Computed values

crystal & symmetry & functional & remark & result \\
\hline
Ta5Nb5W2 & C2/m & r2SCAN & - & volume per atom 17.6 A^3/atom \\
monoclinic SnHgAg$_2$Te$_2$S$_2$ & No. 5 & HSE06 + spin-orbit coupling & - & intrinsic Seebeck coefficient along the least conductive principal axis at 300 K -761 μV/K; intrinsic Seebeck coefficient along the least conductive principal axis at 600 K -368 μV/K; intrinsic Seebeck coefficient along the least conductive principal axis at 900 K -241 μV/K \\
orthorhombic In$_5$NbSc$_6$ & No. 65 & r2SCAN & metallic, and in good metals electrons carry most of the heat & B/G 2.16; longitudinal wave speed c$_L$ 4.65 km s⁻¹; v$_t$ 2.49 km s⁻¹; Debye-averaged speed of sound 2.78 km s⁻¹; Debye temperature (Θ$_D$) 296 K; minimal lattice thermal conductivity (k$_{min}$) 0.68 W/(m K) \\
orthorhombic InCuY$_2$Se$_4$ & No. 63 & r²SCAN+rVV10 & - & B/G 1.94; longitudinal wave speed c$_L$ 3.99 km s⁻¹; v$_t$ 2.20 km s⁻¹; Debye-averaged speed of sound 2.46 km s⁻¹; Debye temperature (Θ$_D$) 250 K; minimal lattice thermal conductivity (k$_{min}$) 0.55 W/(m K) \\
orthorhombic Sn$_2$Ga$_2$Ag$_7$Mg & No. 65 & r2SCAN & - & intraband plasma frequency 7.01 eV; r.m.s. Fermi speed 10.6 ×10⁵ m/s; resistivity–mean free path product (ρλ) 11.0 ×10⁻¹⁶ Ω m²; lowest Drude plasma frequency 6.43 eV; maximum Drude plasma frequency 7.80 eV; ρλ product along the best axis 9.26 ×10⁻¹⁶ Ω m² \\
BiOBr monolayer/W(100) & - & r²SCAN+rVV10 & - & unrelaxed W$_{sep}$ 0.948 J/m2; out-of-plane spacing between the 2D layer and the electrode 2.439 Å; WF of the contact 4.252 eV; E$_{vac}$(with sheet) − E$_{vac}$(without sheet) -0.073 eV \\
orthorhombic Zn$_3$MgSr$_2$ & No. 44 & r2SCAN & - & wavelength at the reflectance minimum 400 nm; reflectivity at the dip 42 % \\
monoclinic C$_3$H$_8$NO$_6$PZn & No. 14 & HSE06 & - & calculated energy gap 6.78 eV \\